{"formula": "GePd₆Sr₂", "sg": "Fm-3m, no. 225", "xc": "r2SCAN", "optical reflectivity R at 450 nm [%]": 41, "optical reflectivity R at 550 nm [%]": 51, "optical reflectivity R at 633 nm [%]": 49, "optical reflectivity R at 650 nm [%]": 48}
{"formula": "Ga₂LaPt₂Y", "sg": "P-3m1, no. 164", "xc": "r2SCAN", "optical reflectivity R at 450 nm [%]": 36, "optical reflectivity R at 550 nm [%]": 43, "optical reflectivity R at 633 nm [%]": 54, "optical reflectivity R at 650 nm [%]": 56}
{"formula": "CMgScY₂", "sg": "P4/mmm, no. 123", "xc": "r2SCAN", "optical reflectivity R at 450 nm [%]": 49, "optical reflectivity R at 550 nm [%]": 44, "optical reflectivity R at 633 nm [%]": 44, "optical reflectivity R at 650 nm [%]": 43}
{"formula": "MoPdTi₃", "sg": "Cmcm, no. 63", "xc": "r2SCAN", "optical reflectivity R at 450 nm [%]": 61, "optical reflectivity R at 550 nm [%]": 62, "optical reflectivity R at 633 nm [%]": 64, "optical reflectivity R at 650 nm [%]": 64}
{"formula": "Ag₂AlZn", "sg": "Imm2, no. 44", "xc": "r2SCAN", "optical reflectivity R at 450 nm [%]": 66, "optical reflectivity R at 550 nm [%]": 66, "optical reflectivity R at 633 nm [%]": 67, "optical reflectivity R at 650 nm [%]": 67}
{"formula": "SrNiSn2", "sg": "Pnma", "xc": "r2SCAN", "optical reflectivity R at 450 nm [%]": 49, "optical reflectivity R at 550 nm [%]": 49, "optical reflectivity R at 633 nm [%]": 44, "optical reflectivity R at 650 nm [%]": 45}
{"formula": "CaPtGaSn", "sg": "C2/m", "xc": "r2SCAN", "optical reflectivity R at 450 nm [%]": 51, "optical reflectivity R at 550 nm [%]": 50, "optical reflectivity R at 633 nm [%]": 50, "optical reflectivity R at 650 nm [%]": 50}
{"formula": "Au₃Ca₂Pd₃", "sg": "Pmmm, no. 47", "xc": "r2SCAN", "optical reflectivity R at 450 nm [%]": 49, "optical reflectivity R at 550 nm [%]": 49, "optical reflectivity R at 633 nm [%]": 57, "optical reflectivity R at 650 nm [%]": 59}
{"formula": "AgCa₄CuN₂", "sg": "Amm2, no. 38", "xc": "r2SCAN", "optical reflectivity R at 450 nm [%]": 46, "optical reflectivity R at 550 nm [%]": 41, "optical reflectivity R at 633 nm [%]": 48, "optical reflectivity R at 650 nm [%]": 49}
{"formula": "Al₅Ga₂", "sg": "C2/c, no. 15", "xc": "r2SCAN", "optical reflectivity R at 450 nm [%]": 92, "optical reflectivity R at 550 nm [%]": 92, "optical reflectivity R at 633 nm [%]": 91, "optical reflectivity R at 650 nm [%]": 91}
{"formula": "HfZr3Bi2P2", "sg": "P3m1", "xc": "r2SCAN", "optical reflectivity R at 450 nm [%]": 45, "optical reflectivity R at 550 nm [%]": 47, "optical reflectivity R at 633 nm [%]": 48, "optical reflectivity R at 650 nm [%]": 48}
{"formula": "AgAl₆Ca₂", "sg": "C2/m, no. 12", "xc": "r2SCAN", "optical reflectivity R at 450 nm [%]": 65, "optical reflectivity R at 550 nm [%]": 65, "optical reflectivity R at 633 nm [%]": 65, "optical reflectivity R at 650 nm [%]": 65}
{"formula": "ordered W₀.₅Mo₀.₅Ni₂", "sg": "Pmmm, no. 47", "xc": "r2SCAN", "optical reflectivity R at 450 nm [%]": 63, "optical reflectivity R at 550 nm [%]": 60, "optical reflectivity R at 633 nm [%]": 59, "optical reflectivity R at 650 nm [%]": 59}
{"formula": "Al₅Ni₂Y", "sg": "I4/mmm, no. 139", "xc": "r2SCAN", "optical reflectivity R at 450 nm [%]": 49, "optical reflectivity R at 550 nm [%]": 46, "optical reflectivity R at 633 nm [%]": 49, "optical reflectivity R at 650 nm [%]": 49}
{"formula": "FeGaIrV", "sg": "F-43m, no. 216", "xc": "r2SCAN", "optical reflectivity R at 450 nm [%]": 55, "optical reflectivity R at 550 nm [%]": 51, "optical reflectivity R at 633 nm [%]": 57, "optical reflectivity R at 650 nm [%]": 57}
{"formula": "PdS₂Se₃Y₆", "sg": "C2/m, no. 12", "xc": "r2SCAN", "optical reflectivity R at 450 nm [%]": 19, "optical reflectivity R at 550 nm [%]": 36, "optical reflectivity R at 633 nm [%]": 53, "optical reflectivity R at 650 nm [%]": 56}